Calculated properties

Rh₃RuSr₂Si₄ [P4̄m2]
functional: r2SCAN meta-GGA
mean Bader basin volume (Sr): 17.3 Å³
mean Bader basin volume (Ru): 20.3 Å³
mean Bader basin volume (Rh): 20.3 Å³
mean Bader basin volume (Si): 16.3 Å³

Ga₅Ag₃La₂ [Ibam]
functional: r2SCAN meta-GGA
electrons per atom (filled shells, La 5d): 2.1
band centre from the Fermi level (filled shells, La 5d): -2.12 eV
electrons per atom (filled shells, La 4f): 0.1
band centre from the Fermi level (filled shells, La 4f): -1.58 eV
electrons per atom (filled shells, Ag 4d): 9.7
band centre from the Fermi level (filled shells, Ag 4d): -5.37 eV

gamma-B, holes in the valence band
functional: r2SCAN + SOC
Seebeck coefficient at 600 K (doping 1e+18 per cm³): 665 μV/K
Seebeck coefficient at 600 K (doping 1e+19 per cm³): 468 μV/K
Seebeck coefficient at 600 K (doping 1e+20 per cm³): 275 μV/K
Seebeck coefficient at 600 K (doping 1e+21 per cm³): 123 μV/K

Rh₆VW [P6̄m2]
functional: DFT (PBEsol)
bulk modulus: 305 GPa